Computed values

## NiPd5 (space group Cmmm)
v2-sregTM results
magnetic moment per atom: 0.42 μB per atom

## Ba5InAl5 (space group P-6m2)
r2SCAN results
orbital-resolved DOS at E_F for Ba 5d (eV⁻¹ per Ba atom): 0.47
orbital-resolved DOS at E_F for In 5s (eV⁻¹ per In atom): 0.007
orbital-resolved DOS at E_F for In 5p (eV⁻¹ per In atom): 1.26
orbital-resolved DOS at E_F for Al 3p (eV⁻¹ per Al atom): 0.33